Compound	Space group	Functional	Result
ordered TlSe0.5S0.5	Fmmm, #69	r2SCAN	cell volume (32 atoms) 900.8 Å³
chromium zirconium telluride Cr2ZrTe4	P31m, #157	r²SCAN+rVV10	cell volume 538.2 Å³; number of formula units Z 3; volume per atom 25.63 Å³
zinc indium gallium sulfide Zn3InGaS6	R3m, #160	GAM	cell volume (hexagonal axes, 33 atoms) 728.0 Å³
Pd2AsI2	R3m	r²SCAN+rVV10	cell volume (hexagonal axes) 367.2 Å³; number of atoms in the cell 15; volume per atom 24.48 Å³
Al2AsGaInP3	Pm, #6	HSE06	cell volume 177.9 Å³; number of formula units Z 1; volume per atom 22.23 Å³
silver zinc indium telluride AgZn2InTe4	I-42m, #121	r²SCAN+rVV10	cell volume (16 atoms) 490.7 Å³
CrO7P2	P-1, #2	r²SCAN+U	cell volume (Z = 1) 122.3 Å³
copper mercury gallium telluride Cu3Hg2Ga3Te8	P-4, #81	r²SCAN+rVV10	cell volume 459.4 Å³; number of formula units Z 1; volume per atom 28.71 Å³
InGa2Te2Se	Cm	r²SCAN+D3(BJ)	cell volume 734.3 Å³; number of formula units Z 4
barium iridium silicide BaIr5Si3	Cmcm, #63	r2SCAN	cell volume 614.5 Å³; number of atoms in the cell 36
Ti2NbSn	P4/mmm	WC	cell volume 70.70 Å³; number of formula units Z 1
hexagonal close-packed Li	-	r²SCAN+D3(BJ)	cell volume 40.35 Å³; number of atoms in the cell 2
CMg2Na2S	P4mm, #99	PBEsol	cell volume 107.8 Å³; number of atoms in the cell 6; volume per atom 17.97 Å³
RhPt5 intermetallic	P4/mmm, #123	r²SCAN+D3(BJ)-ATM+SOC	cell volume (6 atoms) 89.71 Å³
rutile O2Ti	P4_2/mnm, #136	PET-OMat-S (machine-learned potential)	cell volume 64.21 Å³; number of formula units Z 2
Hf2N2Po	C2/c, #15	HSE06	cell volume 381.4 Å³; number of atoms in the cell 20
scandium hafnium boride ScHfB4	Immm, #71	HSE06	cell volume (Z = 2) 118.7 Å³; volume per atom 9.891 Å³
F3Fe4O5	P-1, #2	r²SCAN+U	cell volume 257.0 Å³; number of formula units Z 2; volume per atom 10.71 Å³
Al3CN2Zr6	C2/m, #12	r²SCAN+D3(BJ)	cell volume (24 atoms) 394.8 Å³; volume per atom 16.45 Å³
Pb3HfTi2O9	P4mm	SevenNet-l3i5 (machine-learned potential)	cell volume (Z = 1) 212.4 Å³
In3NPSb	P1	r2SCAN	cell volume (6 atoms) 146.1 Å³
copper telluride Cu3Te2	P4mm, #99	r2SCAN	cell volume 98.05 Å³; number of atoms in the cell 5; volume per atom 19.61 Å³
W3S4Te2	Cm	SevenNet-0+D3(BJ) (machine-learned potential)	cell volume (Z = 2) 356.7 Å³
cesium iridium platinum arsenide CsIrPtAs2	I-4m2, #119	r2SCAN	cell volume (Z = 2) 241.0 Å³